Simulation summary

At the DFT-r2SCAN level, Na3Ag3W2O6F6 (space group R-3) shows an electric field gradient V$_{zz}$ at W of 18.5 ×10²¹ V/m², a tungsten electric field gradient (EFG) asymmetry parameter of 0.00, an electric field gradient V$_{zz}$ at O of -1.46 ×10²¹ V/m², an oxygen electric field gradient (EFG) asymmetry parameter of 0.54, a magnitude of e²qQ/h at the O site of 0.905 MHz and a maximum oxygen nuclear quadrupole resonance (NQR) frequency of 0.258 MHz.
At the r2SCAN+U+rVV10 level, arupite (Ni$_3$(PO$_4$)$_2$·8H$_2$O) shows an electric field gradient V$_{zz}$ at P of 1.13 ×10²¹ V/m² and a phosphorus electric field gradient (EFG) asymmetry parameter of 0.76.
According to r2SCAN+U+rVV10, FePCl$_8$ (space group Pbcm) has an electric field gradient V$_{zz}$ at Fe of -1.15 ×10²¹ V/m², an iron electric field gradient (EFG) asymmetry parameter of 0.78, an electric field gradient V$_{zz}$ at P of 0.21 ×10²¹ V/m² and a phosphorus electric field gradient (EFG) asymmetry parameter of 0.26.
According to DFT-r2SCAN, NdAgP$_4$O$_{12}$ (space group P2$_1$/c) has an electric field gradient V$_{zz}$ at Ag of 4.21 ×10²¹ V/m² and a silver electric field gradient (EFG) asymmetry parameter of 0.38.